DFT results

crystal; space group; theory; remark; result
thulium iridium platinum boride (TmIrPtB); P3212, trigonal; DFT (PBE); 4f moments left out; magnetic moment 0.00 μB per formula unit
Y4Co2Ni6SiGe7; I-42m; DFT (PBEsol); another spin order may be lower; total magnetic moment 1.47 μB per formula unit
BaSrRu2O6; Imm2; hybrid DFT (HSE06); another spin order may be lower; total magnetic moment 4.0 μB per formula unit
zirconium iron antimonide (ZrFeSb); Pnma, orthorhombic; DFT (PBE); -; total magnetic moment per formula unit 0.00 μB
MgZnSnO4; Imma; DFT (r2SCAN); -; total magnetic moment 0.00 μB per formula unit
TiRhPdGa; F-43m; DFT (r2SCAN); -; total spin moment 0.00 μB per formula unit
rambergite (manganous sulfide); -; mBEEF; not the ground state; magnetic moment 5.0 μB/formula unit
tungstenite (tungsten(IV) sulfide); P63/mmc, hexagonal; r²SCAN+rVV10; -; net magnetic moment 0.00 μB per formula unit
potassium rhodium oxide (K3RhO3); P-1, triclinic; DFT (r2SCAN); -; net magnetic moment per f.u. 0.00 Bohr magnetons
La2CuSn3 intermetallic; Cm, monoclinic; DFT (r2SCAN); -; net magnetic moment 0.19 μB per formula unit
MnCu5Sb; P4/mmm; MGGAC; another spin order may be lower; total magnetic moment 4.35 μB/formula unit
sodium strontium manganese iodide (Na2SrMnI6); R3, rhombohedral; r²SCAN+U+rVV10; -; total magnetic moment per formula unit 0.00 μB
CeCo2Ni2Al intermetallic; Cmmm, orthorhombic; DFT (r2SCAN); the magnetic order is undecided; net moment per formula unit 0.00 μB
EuCd(CO3)2; R-3, rhombohedral; DFT (r2SCAN); the magnetic order is undecided; magnetic moment 7.0 μB/formula unit
MnPd3Al4 intermetallic; P4/mmm, tetragonal; HSE12; other calculations of this phase find no net moment; net magnetic moment 3.42 μB per formula unit
Cs3RbPtTe; Pmn21; r²SCAN+rVV10; -; net magnetic moment 0.00 μB per formula unit
barium iron nitride (Ba3FeN3); P63/m, hexagonal; DFT (r2SCAN); -; total magnetic moment 0.00 μB per formula unit
magnesium cadmium tin phosphide (MgCdSn2P4); I-4, tetragonal; DFT (r2SCAN); -; net magnetic moment 0.00 μB per formula unit
dimanganese arsenide; P4/nmm, tetragonal; DFT (LDA); other calculations of this phase find no net moment; total spin moment 4.66 μB per formula unit
CsRb2Mn3F9; P63/mmc; DFT (r2SCAN); -; total spin moment 0.00 μB/formula unit
chromium molybdenum oxide (Cr2MoO6); P42/mnm, tetragonal; hybrid DFT (HSE06); -; magnetic moment 0.00 μB per formula unit
SrMgIn8 intermetallic; P4/m, tetragonal; DFT (r2SCAN); -; magnetic moment 0.00 μB per formula unit
U2N2Po; I4/mmm, tetragonal; DFT (r2SCAN); -; net magnetic moment 4.0 μB per formula unit
rubidium sodium osmium oxide (Rb2NaOsO6); Cc, monoclinic; DFT (r2SCAN); the magnetic order is undecided; magnetic moment 1.0 μB per formula unit
Pd3P4S2; P21/c, monoclinic; HSE06+D3; -; net magnetic moment 0.00 μB per formula unit
MnP-type iron monoarsenide; Pnma, orthorhombic; WC; -; net moment 0.00 μB/formula unit
IrCo intermetallic; R-3m, rhombohedral; WC; -; total spin moment 0.00 μB/formula unit
Co3GeSi2; P21, monoclinic; DFT (r2SCAN); -; magnetic moment per formula unit 0.00 μB
Li2CdO2; P-3m1; DFT (r2SCAN); -; net magnetic moment per f.u. 0.00 Bohr magnetons
FeMoO3; C2/m; r²SCANh; -; total magnetic moment 0.00 μB per formula unit
thallium tantalum oxide (TlTaO3); Ima2, orthorhombic; DFT (r2SCAN); -; total spin moment 0.00 μB/formula unit
Ca2AuSi3; Fmmm; DFT (r2SCAN); -; net magnetic moment per f.u. 0.00 Bohr magnetons